Computed values

Formula  Symmetry  Case  Method  Remark  Result
Ba2 Ge1 O4  P2₁/c  Cl_O center, reduced coordinates (0.3, 0.51, 0.07), position 4e  r2SCAN with HSE06 band edges  -  zero phonon line (hole capture at charge -1) 4.02 eV; relaxation energy (hole capture at charge -1) 1.29 eV; mean phonon energy (hole capture at charge -1) 50 meV; lower bound on the Huang Rhys factor (hole capture at charge -1) 25.9; classical barrier to nonradiative capture (hole capture at charge -1) 1.45 eV; emission peak if radiative (hole capture at charge -1) 2.73 eV
Bi7 O18 Ta3  P1  Cl_O center, site at 0.12 0.51 0.43, multiplicity 1, Wyckoff letter a  r2SCAN with HSE06 band edges  -  zero phonon line (hole capture at charge 0) 3.02 eV; relaxation energy (hole capture at charge 0) 1.23 eV; mean phonon energy (hole capture at charge 0) 40 meV; lower bound on the Huang Rhys factor (hole capture at charge 0) 31.1; classical barrier to nonradiative capture (hole capture at charge 0) 0.64 eV; emission peak if radiative (hole capture at charge 0) 1.78 eV
chalcopyrite-type BeSiP₂  -  Beᵢ center  r2SCAN with HSE06 band edges  -  zero phonon line (hole capture at charge +1) 1.20 eV; relaxation energy (hole capture at charge +1) 0.47 eV; emission peak if radiative (hole capture at charge +1) 0.73 eV; emission width at 300 K (hole capture at charge +1) 0.38 eV
CuAu-ordered Ga₂AsP  -  As_Ga center  r2SCAN with HSE06 band edges  further charges may be stable  zero phonon line (electron capture at charge +1) 1.07 eV; relaxation energy (electron capture at charge +1) 0.20 eV; mean phonon energy (electron capture at charge +1) 30 meV; lower bound on the Huang Rhys factor (electron capture at charge +1) 6.5; classical barrier to nonradiative capture (electron capture at charge +1) 0.97 eV; emission peak if radiative (electron capture at charge +1) 0.87 eV
Cd1 Cu2 Ge1 Se2 Te2  C2  vanadium on the Cu site  r2SCAN+rVV10 with HSE06 band edges  further charges may be stable  zero phonon line (electron capture at charge +2) 0.58 eV; relaxation energy (electron capture at charge +2) 0.18 eV; mean phonon energy (electron capture at charge +2) 15 meV; lower bound on the Huang Rhys factor (electron capture at charge +2) 12.0; classical barrier to nonradiative capture (electron capture at charge +2) 0.22 eV; emission peak if radiative (electron capture at charge +2) 0.40 eV
In3GaN4  Cm  In vacancy, site 2a at 0 0 0  r2SCAN with HSE06 band edges  further charges may be stable  zero phonon line (hole capture at charge +2) 0.70 eV
defect chalcopyrite ZnGa₂Se₄  I4̄  V_Zn center  r2SCAN with HSE06 band edges  -  zero phonon line (electron capture at charge -1) 1.41 eV; relaxation energy (electron capture at charge -1) 0.31 eV; mean phonon energy (electron capture at charge -1) 23 meV; lower bound on the Huang Rhys factor (electron capture at charge -1) 13.3; classical barrier to nonradiative capture (electron capture at charge -1) 1.00 eV; emission peak if radiative (electron capture at charge -1) 1.11 eV
Li8 Nb7 O24 Ta1  R3  Mg_Li center, Wyckoff site 9b, x = 0.17, y = 0.83, z = 0.33  HSE06  further charges may be stable  zero phonon line (hole capture at charge 0) 4.52 eV; relaxation energy (hole capture at charge 0) 0.65 eV; mean phonon energy (hole capture at charge 0) 87 meV; lower bound on the Huang Rhys factor (hole capture at charge 0) 7.5; classical barrier to nonradiative capture (hole capture at charge 0) 5.69 eV; emission peak if radiative (hole capture at charge 0) 3.86 eV
F1 Hf1 K1 S2  P2₁/m  vanadium on the Hf site  r2SCAN with HSE06 band edges  -  zero phonon line (hole capture at charge -1) 1.45 eV; relaxation energy (hole capture at charge -1) 0.64 eV; mean phonon energy (hole capture at charge -1) 37 meV; lower bound on the Huang Rhys factor (hole capture at charge -1) 17.1; classical barrier to nonradiative capture (hole capture at charge -1) 0.26 eV; emission peak if radiative (hole capture at charge -1) 0.81 eV
Ga1 Nb1 O6 Sr2  I4/m  Ga_Sr center  r2SCAN with HSE06 band edges  -  zero phonon line (hole capture at charge -1) 2.78 eV; relaxation energy (hole capture at charge -1) 1.78 eV; mean phonon energy (hole capture at charge -1) 26 meV; lower bound on the Huang Rhys factor (hole capture at charge -1) 68.1; classical barrier to nonradiative capture (hole capture at charge -1) 0.14 eV; emission peak if radiative (hole capture at charge -1) 1.00 eV
Al2O3  Pbcn  Mn on Al's site  r2SCAN with HSE06 band edges  further charges may be stable  zero phonon line (hole capture at charge -1) 4.13 eV; relaxation energy (hole capture at charge -1) 1.42 eV; mean phonon energy (hole capture at charge -1) 71 meV; lower bound on the Huang Rhys factor (hole capture at charge -1) 20.1; classical barrier to nonradiative capture (hole capture at charge -1) 1.29 eV; emission peak if radiative (hole capture at charge -1) 2.71 eV
α-TeO₂  P4₁2₁2  Cuᵢ center  HSE06  -  zero phonon line (electron capture at charge +2) 2.65 eV; relaxation energy (electron capture at charge +2) 1.03 eV; mean phonon energy (electron capture at charge +2) 53 meV; classical barrier to nonradiative capture (electron capture at charge +2) 0.65 eV; emission peak if radiative (electron capture at charge +2) 1.63 eV; emission width at 300 K (electron capture at charge +2) 0.62 eV
α-quartz GeO₂  P3₁21  As_Ge center  r2SCAN with HSE06 band edges  -  zero phonon line (hole capture at charge -1) 3.84 eV; relaxation energy (hole capture at charge -1) 2.20 eV; emission peak if radiative (hole capture at charge -1) 1.64 eV; emission width at 300 K (hole capture at charge -1) 0.84 eV
GaAl2N3  Cm  interstitial N  r2SCAN with HSE06 band edges  further charges may be stable  zero phonon line (electron capture at charge 0) 1.61 eV; relaxation energy (electron capture at charge 0) 1.00 eV; mean phonon energy (electron capture at charge 0) 78 meV; lower bound on the Huang Rhys factor (electron capture at charge 0) 12.8; classical barrier to nonradiative capture (electron capture at charge 0) 0.09 eV
F1 Rh1 S1  P3m1  Cl_S center  r2SCAN+rVV10 with HSE06 band edges  -  zero phonon line (hole capture at charge 0) 1.28 eV; relaxation energy (hole capture at charge 0) 0.53 eV; mean phonon energy (hole capture at charge 0) 26 meV; lower bound on the Huang Rhys factor (hole capture at charge 0) 20.1; classical barrier to nonradiative capture (hole capture at charge 0) 0.26 eV; emission peak if radiative (hole capture at charge 0) 0.75 eV
Ruddlesden-Popper SrLa₂Al₂O₇  -  V_La center  r2SCAN with HSE06 band edges  further charges may be stable  zero phonon line (electron capture at charge -2) 2.92 eV; relaxation energy (electron capture at charge -2) 1.02 eV; mean phonon energy (electron capture at charge -2) 64 meV; lower bound on the Huang Rhys factor (electron capture at charge -2) 15.9; classical barrier to nonradiative capture (electron capture at charge -2) 0.88 eV; emission peak if radiative (electron capture at charge -2) 1.90 eV
Bi1 Sb1 Te3  P2/m  Cr_Bi center  HSE06  -  zero phonon line (hole capture at charge -1) 0.35 eV; relaxation energy (hole capture at charge -1) 0.31 eV; mean phonon energy (hole capture at charge -1) 9 meV; lower bound on the Huang Rhys factor (hole capture at charge -1) 33.1; classical barrier to nonradiative capture (hole capture at charge -1) 0.00 eV
Cd1 Mg1 Se1 Te1  R3m  F_Te center  r2SCAN+rVV10 with HSE06 band edges  -  zero phonon line (hole capture at charge 0) 1.08 eV; mean phonon energy (hole capture at charge 0) 14 meV; classical barrier to nonradiative capture (hole capture at charge 0) 0.01 eV
Sn(PF6)F  P1  interstitial Cu  r2SCAN+rVV10 with HSE06 band edges  further charges may be stable  zero phonon line (hole capture at charge -1) 3.92 eV; relaxation energy (hole capture at charge -1) 1.36 eV; mean phonon energy (hole capture at charge -1) 43 meV; lower bound on the Huang Rhys factor (hole capture at charge -1) 31.8; emission peak if radiative (hole capture at charge -1) 2.56 eV
Ge1 O6 Ta2  Cc  Oᵢ center  r2SCAN with HSE06 band edges  -  zero phonon line (electron capture at charge +2) 2.03 eV; relaxation energy (electron capture at charge +2) 1.55 eV
Ca3(BO3)2  R-3c  Li on Ca's site  r2SCAN with HSE06 band edges  further charges may be stable  zero phonon line (electron capture at charge 0) 5.19 eV; relaxation energy (electron capture at charge 0) 1.31 eV; mean phonon energy (electron capture at charge 0) 83 meV; lower bound on the Huang Rhys factor (electron capture at charge 0) 15.9; classical barrier to nonradiative capture (electron capture at charge 0) 2.86 eV; emission peak if radiative (electron capture at charge 0) 3.88 eV
Ga1 In3 P4  P4̄3m  P_Ga center  r2SCAN with HSE06 band edges  -  zero phonon line (hole capture at charge +1) 0.92 eV; relaxation energy (hole capture at charge +1) 0.22 eV; mean phonon energy (hole capture at charge +1) 33 meV; lower bound on the Huang Rhys factor (hole capture at charge +1) 6.5; classical barrier to nonradiative capture (hole capture at charge +1) 0.57 eV; emission peak if radiative (hole capture at charge +1) 0.70 eV
YSc3O6  P21/m  O vacancy, site 2e at 0.47 0.25 0.1  r2SCAN with HSE06 band edges  further charges may be stable  zero phonon line (hole capture at charge +1) 3.30 eV; relaxation energy (hole capture at charge +1) 1.08 eV; mean phonon energy (hole capture at charge +1) 56 meV; lower bound on the Huang Rhys factor (hole capture at charge +1) 19.2; classical barrier to nonradiative capture (hole capture at charge +1) 1.15 eV; emission peak if radiative (hole capture at charge +1) 2.22 eV
Ba1 O7 Pr2 Sc2  P4₂/mnm  V_O center, 8j site at (0.31, 0.31, 0.29)  r2SCAN with HSE06 band edges  further charges may be stable  zero phonon line (hole capture at charge +1) 3.06 eV; relaxation energy (hole capture at charge +1) 0.84 eV; mean phonon energy (hole capture at charge +1) 53 meV; lower bound on the Huang Rhys factor (hole capture at charge +1) 15.9; classical barrier to nonradiative capture (hole capture at charge +1) 1.47 eV; emission peak if radiative (hole capture at charge +1) 2.22 eV